DFT results

According to MS0, MnLaAsO$_{6}$ (P312) has a unit cell volume (Z = 1) of 110.5 Å³.
At the r2SCAN+U level, NbMnO$_{4}$ (I4$_{1}$md) shows a unit cell volume of 807.1 Å³ and a number of atoms in the cell of 72.
At the DFT-r2SCAN level, Cr$_{3}$S$_{8}$ (R$\bar{3}$) shows a cell volume V (hexagonal axes, Z = 3) of 577.8 Å³.
At the DFT-PBE level, strontium plumbate (P3m1) shows a volume of the conventional unit cell (5 atoms) of 77.17 Å³.
At the DFT-r2SCAN level, MoVHf$_{6}$Si$_{4}$ (C2/m) shows a unit cell volume (Z = 2) of 414.8 Å³.
At the DFT (LDA) level, GeSb2Te4 (R3m) shows a unit cell volume (hexagonal axes, 21 atoms) of 636.6 Å³.
At the PET-OMat-S (machine-learned potential) level, rocksalt lead(II) sulfide shows a cell volume (8 atoms) of 216.3 Å³ and a volume per atom of 27.04 Å³.
At the DFT-r2SCAN level, AuScY$_{2}$N (P4/mmm) shows a unit-cell volume of 99.35 Å³, a number of formula units Z of 1 and a volume per atom of 19.87 Å³.
At the DFT-r2SCAN level, Y$_{2}$Si$_{2}$Se$_{7}$ (C2/m) shows a unit cell volume of 624.5 Å³ and a number of atoms in the cell of 22.
According to r2SCAN+D3(BJ), CH$_{6}$BF$_{4}$N$_{3}$ (R3m) has a cell volume V (hexagonal axes, 45 atoms) of 395.3 Å³.
According to DFT-PBE, Ni$_{4}$YP$_{2}$ (P4$_{2}$/mnm) has a conventional cell volume of 180.7 Å³, a number of atoms in the cell of 14 and a volume per atom of 12.91 Å³.
At the DFT-HSE06 level, Zr$_{2}$BiKO$_{6}$ (P4mm) shows a unit cell volume (Z = 1) of 145.4 Å³.
At the r2SCAN+rVV10 level, Zr3TaSe8 (R-3m) shows a cell volume (hexagonal axes) of 907.8 Å³ and a number of formula units Z of 3.
At the vdW-DF3-opt2 level, Al$_{3}$Cu$_{2}$Ir (Cmmm) shows a cell volume of 158.4 Å³ and a number of formula units Z of 2.
At the r2SCAN+rVV10 level, C$_{12}$H$_{16}$CoN$_{2}$O$_{6}$ (C2/c) shows a cell volume V (Z = 4) of 1335 Å³.
According to PET-OMAD-S (machine-learned potential), CuPt-ordered InGaSb2 (R3m) has a volume of the conventional unit cell (hexagonal axes) of 379.0 Å³, a number of atoms in the cell of 12 and a volume per atom of 31.58 Å³.
According to DFT-PBEsol, ZrTe (P-6m2) has a volume of the conventional unit cell (2 atoms) of 46.60 Å³.
At the DFT-r2SCAN level, GaSc$_{3}$C (P6$_{3}$/mmc) shows a unit cell volume (Z = 2) of 181.5 Å³ and a volume per atom of 18.15 Å³.
According to DFT-r2SCAN, Al$_{4}$CuCo$_{3}$ (Im$\bar{3}$m) has a unit cell volume (Z = 2) of 188.5 Å³ and a volume per atom of 11.78 Å³.
At the MACE-MPA-0 (machine-learned potential) level, Fe3PtNi4 (Cmmm) shows a cell volume (Z = 2) of 191.8 Å³.
According to rVV10, BaAg2SnS4 (I222) has a cell volume (16 atoms) of 412.2 Å³.
At the DFT-HSE06 level, Pt$_{6}$Y$_{2}$B (Fm$\bar{3}$m) shows a unit cell volume of 584.6 Å³ and a number of atoms in the cell of 36.
According to PBEsol+D3, Ba2Zn2SiAl (P-6m2) has a unit cell volume (Z = 1) of 160.0 Å³.
According to DFT-PBEsol, PtCu (P$\bar{6}$m2) has a volume of the unit cell of 26.91 Å³ and a number of atoms in the cell of 2.
According to DFT-r2SCAN, BeHg$_{2}$SrS$_{4}$ (I$\bar{4}$2m) has a unit cell volume of 353.0 Å³ and a number of formula units Z of 2.
At the GAM level, ZnCaGe (P6$_{3}$/mmc) (remark: doubtful: it relaxed to a cell whose proportions differ from the given one's by over 8%) shows a cell volume (6 atoms) of 132.6 Å³.
At the DFT-r2SCAN level, vacancy-ordered double perovskite potassium hexabromopalladate(IV) shows a unit-cell volume of 1103 Å³ and a number of atoms in the cell of 36.
At the DFT-r2SCAN level, AlLaLi (Pnma) shows a conventional cell volume (Z = 4) of 291.0 Å³.
At the r2SCAN+SOC level, CaCu4Zn2 (I4/mmm) shows a unit cell volume of 204.2 Å³ and a number of atoms in the cell of 14.
According to DFT-PBE, Rb2PtC2 (P-3m1) has a unit-cell volume (Z = 1) of 135.9 Å³.
According to DFT-PBE, HoB2 (P6/mmm) has a volume of the unit cell of 35.56 Å³ and a number of atoms in the cell of 3.
At the optB88-vdW level, TiTaSi$_{4}$ (F222) shows a cell volume (24 atoms) of 350.7 Å³.